ordered Rb₀.₅Li₀.₅LaO₂ (Cmcm) by r2SCAN with spin–orbit coupling -> r2SCAN+SOC band gap 3.68 eV
C₈H₂₀N₂₂O₆ (P1̄) by r2SCAN with spin–orbit coupling -> r2SCAN+SOC band gap 3.07 eV
RbLiTlF5 (C2/c) by r2SCAN with spin–orbit coupling -> r2SCAN+SOC band gap 3.93 eV
LaGaSe₂ (P2₁/m) by r2SCAN with spin–orbit coupling -> r2SCAN+SOC band gap 0.31 eV